DFT results

With r2SCAN+U, we obtain for NiFe2(PO4)2 (P21/c) a highest mode slope of 4.1 cm-1/GPa, a highest mode Gruneisen parameter of 0.35, a least Gruneisen parameter of modes from 50 cm-1 of 0.1 and a bulk modulus of 97 GPa. With HSE06 + SOC, we obtain for electrons in ordered Cd0.5Zn0.5S (Pna21) a highest power factor over relaxation time (300 K) of 1.8 ×10¹⁰ W/(m K² s), a highest power factor over relaxation time (600 K) of 4.8 ×10¹⁰ W/(m K² s) and a highest power factor over relaxation time (900 K) of 8.7 ×10¹⁰ W/(m K² s). With DFT-HSE06, we obtain for Ca4N2Se (Cmcm) a calculated smallest direct gap of 1.916 eV. Calculations on CrBO3 (R-3c) with r2SCAN+U yield a bulk modulus of 214 GPa. With DFT-r2SCAN, we obtain for YAgSn2 (P4/mmm) an interband ε2 (3 eV) of 12 and an interband ε2 (5 eV) of 7.2. Calculations on the (130) surface of YTi4N6 (Cmcm) (ending in half a plane of YN over N) with DFT-r2SCAN yield an outer atoms move out from slab middle (N) of 0.06 Å and an outer atoms move out from slab middle (Y) of -0.03 Å. With DFT-r2SCAN, we obtain for Ba2SrZn2 (Cmmm) an electrons per atom (filled shells, Ba 5p) of 6.0, a band centre from the Fermi level (filled shells, Ba 5p) of -14.30 eV, an electrons per atom (filled shells, Zn 3d) of 10 and a band centre from the Fermi level (filled shells, Zn 3d) of -7.35 eV. With DFT-r2SCAN, we obtain for KSn (I41/acd) a mean Bader charge (K) of 0.75 e and a mean Bader charge (Sn) of -0.75 e. Calculations on Np2MnRb2S6 (C2/m) with r2SCAN+rVV10 yield an energy above hull of 34 meV/atom, a cohesive energy of 4.67 eV/atom, a density of 4.76 g/cm³ and a formation energy with spin-orbit coupling of -1.631 eV/atom. With r2SCAN+rVV10, we obtain for P-3m1 MgCl2(0001) on F-43m ZnS(110) a work of separation of 0.16 J/m², a shortest distance across of 3.37 Å and an interface dipole of -0.06 eV. Calculations on Y3SnS2 (Immm) with DFT-r2SCAN yield a mean Bader basin volume (Y) of 16.2 Å³, a mean Bader basin volume (Sn) of 39.0 Å³ and a mean Bader basin volume (S) of 29.2 Å³. With DFT-r2SCAN, we obtain for Co12Sr2P7 (P-6) an electrons per atom (filled shells, Co 3d) of 8.0, a band centre from the Fermi level (filled shells, Co 3d) of -2.17 eV, an electrons per atom (filled shells, P 3p) of 3.9 and a band centre from the Fermi level (filled shells, P 3p) of -5.09 eV. With r2SCAN+rVV10, we obtain for amorphous Zr–Y–Hf–Si–O (15.9 at.% Zr, 7.6 at.% Y, 7.3 at.% Hf, 3.8 at.% Si and 65.4 at.% O) (remark: a learned potential made the glass) a density of 6.049 g/cm³, a Young's modulus of 135.647 GPa, a mean coordination of the cations of 6.316, a mean bond length of 2.140 Å and a formation energy of -3.664 eV/atom. With DFT-r2SCAN, we obtain for AgMgC2O6 (P-1) (at T = 600 K) a lattice thermal conductivity of 3.2 W/(m K), an isotopically pure lattice thermal conductivity of 3.2 W/(m K), a lattice thermal conductivity in 100 nm grains of 2.7 W/(m K), a lattice thermal diffusivity of 0.96 mm²/s, an isochoric heat capacity of 3.31 MJ/(m³ K) and a heat capacity weighted anharmonic linewidth percent of frequency of 3.9. Calculations on Ir6LaGe3Si (P-6m2) with DFT-r2SCAN yield a nearest neighbours (Ir–Si) of 2.43 Å, a nearest neighbours (Ir–Ge) of 2.48 Å and a nearest neighbours (La–Ge) of 3.12 Å. Calculations on La4Sb2PS (P2/m) with r2SCAN+rVV10 yield an electrons per atom (filled shells, La 5d) of 2.0, an electrons per atom (filled shells, La 4f) of 0.2, a band centre from the Fermi level (filled shells, La 4f) of -1.97 eV, an electrons per atom (filled shells, Sb 5s) of 1.5, a band centre from the Fermi level (filled shells, Sb 5s) of -8.92 eV and an electrons per atom (filled shells, Sb 5p) of 3.7.